DFT results

## KTi2N3 (Cmc2_1)
r2SCAN meta-GGA results
conventional cell volume: 350.6 Å³
number of formula units Z: 4

## HfZr (P-6m2)
DFT (PBEsol) results
conventional cell volume (2 atoms): 44.15 Å³
volume per atom: 22.07 Å³

## palmierite-type Ba3Nb2O8 (R-3m)
TM results
conventional cell volume (hexagonal axes): 667.2 Å³
number of atoms in the cell: 39

## Mn3RhN (Pm-3m)
r2SCAN meta-GGA results
remark: doubtful
conventional cell volume (5 atoms): 51.72 Å³
volume per atom: 10.34 Å³

## ScGaN2 (P3m1)
PW91 results
conventional cell volume: 53.09 Å³
number of formula units Z: 1

## Nb2V3Zn (Amm2)
r2SCAN meta-GGA results
conventional cell volume (12 atoms): 180.6 Å³

## TiAlGa2O6 (R3)
SevenNet-l3i5 (machine-learned potential) results
conventional cell volume (hexagonal axes): 298.9 Å³
number of formula units Z: 3

## Cu2InGaO4 (C2/m)
r2SCAN meta-GGA results
conventional cell volume: 196.3 Å³
number of formula units Z: 2

## CaLiBi (P4/nmm)
PET-OMat-S (machine-learned potential) results
conventional cell volume (6 atoms): 161.3 Å³

## Cu4I3Cl (P-43m)
DFT (PBEsol) results
conventional cell volume (8 atoms): 194.2 Å³
volume per atom: 24.27 Å³

## Sc2Hf3Si3 (P6_3/mcm)
r2SCAN meta-GGA results
conventional cell volume: 295.4 Å³
number of atoms in the cell: 16

## La2Zr2O7 (Fd-3m)
CHGNet 0.3.0 (machine-learned potential) results
conventional cell volume (88 atoms): 1294 Å³

## B2 YAg
r2SCAN meta-GGA results
conventional cell volume (2 atoms): 47.64 Å³

## AgAlSeS (I2_12_12_1)
DFT-LDA results
conventional cell volume: 347.2 Å³
number of formula units Z: 4

## SiO2 (C2/m)
HSE06 hybrid DFT results
conventional cell volume: 146.2 Å³
number of atoms in the cell: 18

## ZnSiN2 (R3m)
DFT-LDA results
conventional cell volume (hexagonal axes): 121.5 Å³
number of atoms in the cell: 12